Calculated properties

## TaNbPt4 [Cmmm]
optB88-vdW results
density of states within about 0.4 eV of the Fermi level: 0.440 states/eV per atom

## NbWRu₆Si₄ [I4/mmm, #139], under 4 GPa pressure
optPBE-vdW results
density of states within about 0.4 eV of the Fermi level: 0.518 states/eV per atom

## Sc₉Al₃N₂ [P3̄m1, #164]
DFT-r2SCAN results
density of states within about 0.4 eV of the Fermi level: 0.768 states/eV per atom

## Nb₃Cr [Fm3̄m, #225]
DFT-PBEsol results
density of states within about 0.4 eV of the Fermi level: 1.274 states/eV per atom

## IrPb [Cmcm, #63]
BEEF-vdW results
density of states within about 0.4 eV of the Fermi level: 0.689 states/eV per atom

## Nb₃CN₂ [P6̄m2, #187]
OFR2 results
density of states within about 0.4 eV of the Fermi level: 0.411 states/eV per atom

## Ni₂GaS₄ [Fd3̄m, #227]
DFT (LDA) results
density of states within about 0.4 eV of the Fermi level: 0.637 states/eV per atom

## ScZr₄N [P1̄, #2]
DFT-PBEsol results
density of states within about 0.4 eV of the Fermi level: 0.971 states/eV per atom

## Pt₅Zn₃ [Cmmm, #65], Hg substituting for Zn (next to 8 Pt and 4 Zn), dopant: Hg, 8.33%
DFT-r2SCAN results
density of states within about 0.4 eV of the Fermi level: 0.496 states/eV per atom

## CoAu₂In₂ [P3m1, #156], Li substituting for Au (11-fold site), 1/12 substitution
HSEsol results
density of states within about 0.4 eV of the Fermi level: 0.249 states/eV per atom
largest spin moment on one atom: 2.040 μB

## Sn₃Ge₅ [P4̄3m, #215]
AM05 results
density of states within about 0.4 eV of the Fermi level: 0.078 states/eV per atom

## Ti₂WCu₄Al [P2₁/m, #11]
DFT-PBEsol results
density of states within about 0.4 eV of the Fermi level: 0.668 states/eV per atom

## Mg5AgSn4 [P4/mmm]
DFT-PBEsol results
remark: doubtful
density of states within about 0.4 eV of the Fermi level: 0.443 states/eV per atom

## NbPd₃Zn₂ [P4/mmm, #123], Ta substituting for Nb, 1/4 substitution
r2SCAN+SOC results
density of states within about 0.4 eV of the Fermi level: 0.397 states/eV per atom

## TaN [P-62m], Li substituting for Ta (6-fold site), 1 in 18
DFT-PBEsol results
density of states within about 0.4 eV of the Fermi level: 0.169 states/eV per atom

## Ba₂Au₃Ge [Pmm2, #25], Pd substituting for Au (next to 3 Au), dopant: Pd, 16.7%
DFT-PBEsol results
density of states within about 0.4 eV of the Fermi level: 0.515 states/eV per atom

## rock-salt hafnium nitride [Fm3̄m, #225]
M06-SX results
density of states within about 0.4 eV of the Fermi level: 0.243 states/eV per atom

## YCoFeGe₂ [I4̄m2, #119]
r2SCAN-L results
density of states within about 0.4 eV of the Fermi level: 0.624 states/eV per atom

## MgCdY₆Sn₄ [P4/mmm, #123]
HSE12 results
density of states within about 0.4 eV of the Fermi level: 0.517 states/eV per atom

## Ta₂W₄Mo [R3̄m, #166]
DFT (LDA) results
density of states within about 0.4 eV of the Fermi level: 0.420 states/eV per atom

## Fe11Si5 [Pm-3m], Mo substituting for Fe (next to 3 Fe and 5 Si), 1 in 22
DFT-PBEsol results
density of states within about 0.4 eV of the Fermi level: 0.781 states/eV per atom
spin polarisation near the Fermi level: 30.24 %
net spin moment of the cell: 22.94 μB
largest spin moment on one atom: 2.553 μB

## Ag₅Al₆ [Immm, #71]
AM05 results
density of states within about 0.4 eV of the Fermi level: 0.338 states/eV per atom

## Ni₃Cu₄ [R3m, #160], Ag substituting for Cu (site 1 of 4), dopant: Ag, 6.25%
r2SCAN+rVV10 results
density of states within about 0.4 eV of the Fermi level: 0.712 states/eV per atom
spin polarisation near the Fermi level: -52.36 %
net spin moment of the cell: 7.241 μB
largest spin moment on one atom: 0.762 μB

## Mn₂CoSi₃ [Cmmm, #65]
DFT-PBEsol results
density of states within about 0.4 eV of the Fermi level: 0.715 states/eV per atom
largest spin moment on one atom: 1.609 μB